r2SCAN+rVV10 run on TcRb2I2Cl4 (I4/mmm) finished: shortest Tc–Cl bond length = 2.36 Å, shortest Tc–I bond length = 2.74 Å, shortest Rb–Cl bond length = 3.67 Å
DFT (r2SCAN) run on Sn3AgSr (Cmcm) finished: principal component of the electric field gradient at the strontium site = 0.79 ×10²¹ V/m², Sr quadrupolar asymmetry parameter ηQ = 0.68, Sr quadrupolar coupling constant CQ (absolute value) = 5.79 MHz, highest nuclear quadrupole resonance frequency of strontium = 0.928 MHz, principal component of the electric field gradient at the silver site = -3.65 ×10²¹ V/m², Ag quadrupolar asymmetry parameter ηQ = 0.16
BEEF-vdW run on SnCuNi4 (C2/m) (remark: doubtful: it includes the strain energy of another functional's geometry) finished: ΔEf = -0.05 eV/atom
DFT (r2SCAN) run on Mg3CdN2O (P4/mmm) finished: Hill shear modulus = 62.61 GPa, polycrystalline Young's modulus (Hill) = 160.7 GPa, elastic stiffness c11 = 244.3 GPa, elastic stiffness c12 = 33.06 GPa, elastic stiffness c13 = 62.75 GPa, elastic stiffness c33 = 322.1 GPa